Calculated properties

| compound | space group | functional | remark | result |
|---|---|---|---|---|
| TiV7 | Im-3m, cubic | DFT-r2SCAN | - | unit cell volume 226.2 Å³; number of atoms in the cell 16 |
| KZn2Ta2F15 | R-3c, rhombohedral | DFT-r2SCAN | - | cell volume V (hexagonal axes) 1813 Å³; number of atoms in the cell 120 |
| NiTe | R-3m, rhombohedral | optB86b-vdW | - | conventional cell volume (hexagonal axes) 251.9 Å³; number of atoms in the cell 12 |
| K2SrZn2Se3S | P1, triclinic | DFT-PBEsol | doubtful: it relaxed to a cell whose proportions differ from the given one's by over 8% | unit cell volume (Z = 1) 245.7 Å³; volume per atom 27.30 Å³ |
| NdYSc2O6 | P42/nmc, tetragonal | DFT-r2SCAN | - | cell volume V (40 atoms) 507.6 Å³ |
| Cs4NaCa3Br12 | Im-3m, cubic | r2SCAN+rVV10 | - | conventional cell volume 1439 Å³; number of atoms in the cell 40 |
| Li3V(SO4)3 | P-1, triclinic | DFT-r2SCAN | - | volume of the unit cell (38 atoms) 444.2 Å³ |
| K2Se3 | Cmc21, orthorhombic | DFT-PBE | - | unit-cell volume (Z = 4) 632.6 Å³; volume per atom 31.63 Å³ |
| Li4BaTe3 | R-3m, rhombohedral | r2SCAN+rVV10 | - | unit-cell volume (hexagonal axes) 673.0 Å³; number of formula units Z 3 |
| HfSnS2Se2 | P3m1 | DFT (LDA) | - | conventional cell volume (Z = 1) 137.9 Å³; volume per atom 22.98 Å³ |
| Ni5Cr2O8 | P-1, triclinic | r2SCAN+U | - | unit cell volume (15 atoms) 144.1 Å³ |
| calcite-type AlBO3 | R-3c, rhombohedral | PET-OMAD-S (machine-learned potential) | - | volume of the unit cell (hexagonal axes) 238.2 Å³; number of formula units Z 6 |